DFT results

crystal; space group; system; functional; lowest optical-branch frequency at the BZ center (negative for an imaginary mode) [cm^-1]; average linear thermal expansion coefficient at 300 K [10⁻⁶/K]; linear thermal expansion coefficient perpendicular to the c axis at 300 K [10⁻⁶/K]; linear thermal expansion coefficient parallel to the c axis at 300 K [10⁻⁶/K]; macroscopic Grüneisen parameter at 300 K; Cp at 300 K [J/(mol K)]; observed
CsBr; P63/mmc; started as P63/mmc; PET-OMAD-S (machine-learned potential); 44.12; 46.18; 58.78; 20.99; 1.851; 53.34; "CsBr (Pm-3m): linear thermal expansion coefficient = 47.9 10⁻⁶/K (293 to 323 K), Grüneisen parameter = 1.98, heat capacity = 52.9 J/(mol K) (298 K); CsBr (cubic, Pm-3m): linear thermal expansion coefficient = 48 10⁻⁶/K (single crystal)"